Simulation summary

compound  symmetry  case  method  remark  result  observed
Sc3IrIn2Al3  P-62m, #189  -  r²SCAN  -  elastic tensor component C11 153 GPa; elastic tensor component C12 51.7 GPa; elastic tensor component C13 64.1 GPa; elastic tensor component C33 175 GPa; elastic tensor component C44 77.1 GPa  -
Cs2Hg3S4  Ibam, #72  -  LAK  -  ΔE_f -0.64 eV atom⁻¹  -
MgCrB4  Pbam  -  GGA-PBEsol  -  theoretical density 3.80 g/cc; energy relative to competing phases 26 meV per atom; D(E_F) 0.09 per eV per atom  -
ML antimonene contacted by RuO2 (110)  -  -  r2SCAN+rVV10 with HSE06 band edges  the sheet didn't stay whole; this method failed a lab check: a barrier's change between two contacts, against spectra  barrier height Φ_Bn 1.07 eV; barrier height Φ_Bp 0.404 eV  -
Na2BiSbO4  C2, #5  Cl_O defect (3-fold site), sublattice concentration 1/16  GGA-PBEsol  -  energy of substitution 1.72 eV  -
YCuOTe  P4/nmm, #129  -  vdW-DF2  -  softest optical mode frequency at q = 0 (negative if unstable) 35.80 1/cm  -
Cd(BF4)F  C2/c, #15  -  HSE  -  computed E_g^dir 6.67 eV; bandgap calculated with spin–orbit coupling (SOC) 6.66 eV  -
Ca6RhGa2  P-62m, #189  -  r²SCAN  -  elastic tensor component C11 54.1 GPa; elastic tensor component C12 23.4 GPa; elastic tensor component C13 27.3 GPa; elastic tensor component C33 55.5 GPa; elastic tensor component C44 25.3 GPa  -
β-bismuth niobate  -  N_O defect, 2i site at (0.42, 0.45, 0.23), under the growth conditions most favorable for the defect  r2SCAN with HSE06 band edges  -  charge-state +2 formation energy (E_F at the VB maximum) 1.10 eV; charge-state 0 formation energy (E_F at the VB maximum) 3.57 eV; charge-state -1 formation energy (E_F at the VB maximum) 4.55 eV  -
NiSi3P4  Pmn21, #31  element: P  r²SCAN  -  mean P 2p3/2 core-level shift due to screening 0.51 eV  -
film of tetragonal Nb3B2 (100) on X1-La2SiO5 (010)  -  -  r2SCAN+rVV10  this method failed a lab check: work of separation  work of separation per unit area 1.63 J m-2  -
LiSrSb  Pnma, #62  calculated at 600 K  r2SCAN+rVV10  -  lattice thermal conductivity along the a axis 1.5 W/(m K); phonon thermal conductivity along b 1.9 W/(m K); lattice part of the thermal conductivity along c 1.2 W/(m K)  -
Ca3Mg2Al  P4/mmm, #123  -  LDA (VWN)  -  electronic density of states near the Fermi level (within about 0.4 eV) 0.721 states/eV per atom  -
HfZrTiTe6  P3m1, #156  -  HSE  doubtful: it includes the strain energy of another functional's geometry  ΔE_f -0.96 eV atom⁻¹  -
Sr2ZnAsP  Cmc21, #36  calculated at 300 K  r2SCAN+rVV10  -  50% quantile of the κ_L-weighted phonon frequency distribution 45 1/cm; 90% quantile of the κ_L-weighted phonon frequency distribution 128 1/cm  -
Mn5Sb(PO4)6  P1  -  r2SCAN+U  -  electron effective mass m* 3.30 m_0  -
Na5WO6  C2/m  -  HSE  -  largest sphere-integrated O moment magnitude 0.27 Bohr magnetons  -
BaFeN3  Pmc21, #26  -  r2SCAN shifted to the HSE06 gap  -  computed excess of the optical onset over the energy gap 0.08 eV; direct absorption edge (α = 10 μm⁻¹) 1.30 eV; α at 589 nm (direct transitions only) 30 per μm; ideal solar conversion efficiency of a 0.5 micron thick PV cell without phonon-assisted absorption 30.8 %  -
SrNiGe2Si  I4mm, #107  -  r²SCAN  -  interband contribution to ε_2 at 3 eV 19; interband contribution to ε_2 at 5 eV 9.3  -
zinc-blende beryllium sulfide  F-43m, #216  under biaxial strain of -1.5% in the (110) plane  DFT-LDA  -  computed bandgap energy 2.75 eV  unstrained BeS (F-43m): band gap 5.5 eV
RbHoTe4  P4/nbm  -  HSE  -  κ_ph(300 K) along a from HSE06 Boltzmann transport calculations 1.50 W/(m K); HSE06 phonon thermal conductivity in the b direction at room temperature from Boltzmann transport theory 1.50 W/(m K); component of the lattice thermal conductivity tensor along c at room temperature (DFT-HSE06, BTE) 0.41 W/(m K); MFP below which phonons contribute 50% of κ_lat at room temperature (HSE06, BTE) 18.5 nm; mean phonon thermal conductivity κ_ph at room temperature for isotopically pure material (Boltzmann transport, HSE06) 1.15 W/(m K); Γ_4ph/Γ_total of heat-carrying modes (300 K, BTE, HSE06) 8.0 %  -
C8H22I6N2Sn2  C2/c  -  r2SCAN+rVV10  -  m_h* (3° from c) 1.1 m_0; effective hole mass along a direction tilted 3° from the normal to the b–c plane 15 m_0; hole mass along the b-axis 24 m_0  -
MnPd4Au  C2/m  -  r²SCAN  -  ΔE_f -0.28 eV atom⁻¹  -
La4RuPt  C2/c, #15  -  r²SCAN  -  elastic tensor component C44 5.6 GPa; elastic tensor component C55 20.3 GPa; elastic tensor component C66 10.2 GPa; elastic tensor component C15 -0.2 GPa; elastic tensor component C25 1.8 GPa; elastic tensor component C35 1.1 GPa  -